Calculated properties

## Hf2CB (space group R-3m, #166)
PET-OMAD-S (machine-learned potential) results
conventional cell volume (hexagonal axes): 155.8 Å³
number of atoms in the cell: 12

## ordered W0.5Mo0.5N (space group P63/mmc, #194)
GGA-PBEsol results
conventional cell volume (8 atoms): 79.35 Å³

## TFE (space group P21/c, #14)
r2SCAN+D3(BJ) results
conventional cell volume: 140.3 Å³
number of atoms in the cell: 12

## NpTcB4 (space group Cmmm)
r2SCAN meta-GGA results
conventional cell volume: 249.4 Å³
number of formula units Z: 4